According to r2SCAN+U, Fe<sub>3</sub>BiLi<sub>2</sub>O<sub>8</sub> (space group P4<sub>3</sub>32) has a maximum atomic magnetic moment μ<sub>max</sub> of 3.96 μ_B, a magnetisation μ<sub>0M</sub> of 0.00 T and an energy of the lowest non-ferromagnetic order relative to the ferromagnetic state of -9 meV per magnetic atom.